Computed values

KTi2VF10 (space group Fdd2, #43) by PBE+U (remark: another spin order may be lower) => net moment per formula unit 4.00 μB
Al2Te3 (space group Cc) by hybrid DFT (HSE06) => net moment per formula unit 0.00 μB
Pb26BeS27 (space group R3m) by r2SCAN+rVV10 => net moment per formula unit 0.00 μB
NiZnSb (space group P4/nmm, #129) by DFT (r2SCAN) => net moment per formula unit 0.00 μB
Sn2WO7 (space group P21) by r2SCAN+rVV10 => net moment per formula unit 0.00 μB
LiVMoO6 (space group Cm) by r2SCAN+rVV10 => net moment per formula unit 0.00 μB
CoRh4 (space group I4/m, #87) by BLYP (remark: another spin order may be lower) => net moment per formula unit 2.56 μB
Rb2NaMnCl6 (space group I4/mmm, #139) by r2SCAN+U+rVV10 => net moment per formula unit 4.0 μB
Co7Ga3 (space group C2/m, #12) by DFT (LDA) => net moment per formula unit 6.93 μB
Fe2MnGeN (space group I4/mcm, #140) by WC (remark: not the ground state) => net moment per formula unit 1.05 μB
Ag6MgF12 (space group R-3) by DFT (r2SCAN) => net moment per formula unit 4.00 μB
Na5Li2Mn3Se10 (space group C2/m, #12) by DFT (r2SCAN) => net moment per formula unit 8.0 μB